Computed values

- monoclinic Ag3As2O7 (C2/c, No. 15): r2SCAN mean atomic volume 15.4 Å^3/atom
- Ba3LaCuAs4 (Pmn21), no spin: r2SCAN mean atomic volume 31.7 Å^3/atom
- Ba2Sr2As2O (I4/mmm): r2SCAN+rVV10 mean atomic volume 29.3 Å^3/atom
- monoclinic FeAuSb4 (P2/m, No. 10), (001) plane strained biaxially by -3%: PET-OMat-S (machine-learned potential) mean atomic volume 22.8 Å^3/atom
- tetragonal PdCrSnO6 (P42nm, No. 102): r2SCAN mean atomic volume 10.7 Å^3/atom
- Au2SnSb2 (R-3m), -3% biaxial strain in the (0001) plane: LDA mean atomic volume 22.7 Å^3/atom
- orthorhombic CaPt5Si2 (Immm, No. 71): r2SCAN mean atomic volume 16.6 Å^3/atom
- monoclinic LaYO2(O2) (Cm, No. 8): r2SCAN mean atomic volume 14.1 Å^3/atom